Simulation summary

compound & symmetry & case & functional & calculated lowest direct bandgap [eV] & measured \\
\hline
BaSrHfS4 & Cmmm & +1% biaxial strain in the (001) plane, other dimensions held & vdW-DF3-opt2 & 0.754 & - \\
Li2MgSiSe3S & P1 & on the lattice of Li2MgGeSe3S & DFT (PBEsol) & 2.885 & - \\
diamond (C) & - & - & hybrid DFT (HSE06) & 6.997 & smallest direct gap 7.0 eV (diamond, approximate, optical spectrum threshold) \\
RbKSeS & P3m1 & on the lattice of CsKSeS & MS2 & 1.705 & - \\